Q: What does r2SCAN give for Fe3 Mn1 S4 [No. 215]?
A: The largest spin moment within a sphere is 3.16 μB.